DFT results

1. rhombohedral Zr2WC2 [R3m]: PET-OMat-S (machine-learned potential) formation enthalpy -0.59 eV atom⁻¹
2. orthorhombic Ca2Ir5B4 [Fmmm]: DFT (r2SCAN) imaginary part of the dielectric constant due to interband transitions at 3 eV 12, imaginary part of the dielectric constant due to interband transitions at 5 eV 7.8
3. triclinic zinc hexafluoroantimonate [P-1], (011)-oriented surface, top layer F, then F and F, from the bulk band edges: hybrid DFT (HSE06) valence band maximum below the vacuum level 12.68 eV
4. tetragonal HfZrMnRh [P4mm], (100)-oriented surface, top layer a half-occupied layer of HfZr, then MnRh: DFT (r2SCAN) surface energy per unit area 2.80 J/m²
5. corundum-type Mg4Ta2O9 [P-3c1]: DFT (r2SCAN) elastic tensor component C11 297 GPa, elastic tensor component C12 121 GPa, elastic tensor component C13 85.7 GPa, elastic tensor component C33 291 GPa, elastic tensor component C44 76.8 GPa, elastic tensor component C14 14.3 GPa
6. rhombohedral Y8Sn3Te4Se [R-3m]: r²SCAN+rVV10 lightness (L*) 67, a* coordinate in CIELAB color space -3, CIELAB b* 3, chroma C* 4
7. orthorhombic Zn3Ta2O8 [Cmce]: DFT (PBEsol) modulus of rigidity (Hill average) 41.55 GPa, Young's modulus E in the Hill approximation 111.0 GPa, ω_max(Γ) of the simulation cell 854.8 cm⁻¹, Poisson's ratio (Hill) 0.336, longitudinal sound speed in the polycrystalline material 4.814 km/s, transverse wave speed cT in a polycrystalline solid 2.392 km/s
8. rhombohedral BeB2O4 [R-3], temperature: 300, grain: 1000: Boltzmann equation in r²SCAN BTE-calculated mean phonon thermal conductivity κph at 300 K using the r²SCAN functional 97.06 W m-1 K-1, lattice contribution to the thermal conductivity along the least conducting axis at 300 K, calculated by solving the BTE with the r²SCAN functional 80.95 W m-1 K-1, κph anisotropy ratio (max/min, 300 K, r2SCAN-BTE) 1.60, average phonon linewidth-to-frequency ratio at 300 K from the Boltzmann transport equation with r2SCAN 0.22 %, ratio of coherence conductivity κc to total lattice thermal conductivity κL at 300 K (BTE with the r2SCAN functional) 1.14 %, orientationally averaged lattice thermal conductivity κ_lat for 1000 nm grains at 300 K from the Boltzmann transport equation with r2SCAN 70.72 W m-1 K-1